First-principles data

Crystal & Symmetry & System & Theory & Remark & Result \\
\hline
VPtS2Te2 & P2/m & - & rSCAN & - & density of states within about 0.2 eV of the Fermi level 0.391 states/eV per atom; spin polarisation near the Fermi level 44.89 %; largest spin moment on one atom 1.660 μB \\
MgSc2SnO6 & R3 & - & r²SCAN & - & rms displacement at 298 K (O, c) 0.075 Å; rms displacement at 298 K (O, perpendicular to c) 0.070 Å \\
CdCoNiIn & F-43m & - & PET-OMat-S (machine-learned potential) & not the ground state & volume 15.3 Å³/atom \\
CaPtCuGa2 & P4/nmm & - & r²SCAN & - & interband ε2 (3 eV) 5.1; interband ε2 (5 eV) 6.4 \\
BaSr2RhIn & P4/mmm & - & r²SCAN & - & shear modulus 16.3 GPa; Young's modulus 41.5 GPa; Poisson ratio 0.27; density 4.91 g/cm³; hydrostatic bulk modulus 30.1 GPa; universal anisotropy index 1.3 \\
MgPdAl & Pbcm & - & r²SCAN & - & interband ε2 (3 eV) 10; interband ε2 (5 eV) 5.3 \\
monolayer BiOI on PdTe2 & - & - & r2SCAN+rVV10 with HSE06 band edges & this method failed a lab check: a barrier's change between two contacts, against spectra & hole barrier 2.13 eV \\
K2LiSnF6 & R-3m & - & r²SCAN & - & energy above hull 80 meV/atom; cohesive energy 4.05 eV/atom; density 3.29 g/cm³; formation energy with spin-orbit coupling -2.866 eV/atom \\
LiBaF4 & P-1 & - & r²SCAN & - & distance to the next valence band of its spin 0.00 eV; distance to the valence top of the other spin 0.07 eV \\
amorphous Si61Mg28Al11 oxide & - & - & r2SCAN+rVV10 & a learned potential made the glass & harmonic heat capacity (500 K) 1.00 J/(g K); harmonic heat capacity (600 K) 1.06 J/(g K) \\
La2Hf2O5Se2 & I4/mmm & (001) biaxial strain, ε = +1.5% & r²SCAN & - & hole mass (harmonic mean over directions) 0.602 m_e; energy relative to the unstrained cell 5.432 meV/atom; mean in-plane stress, positive in tension 3.244 GPa \\
LaSeF (lanthanum fluoride selenide) & P6_3/mmc & - & r2SCAN+rVV10 shifted to the HSE06 gap & - & refractive index at 589 nm (across c) 2.28; refractive index at 589 nm (along c) 2.42 \\